Simulation summary

## cubic SiC2N4(100)/tetragonal InGaSb2(100) [zincblende (110)] interface
r²SCAN+rVV10 results
shortest distance across: 1.89 Å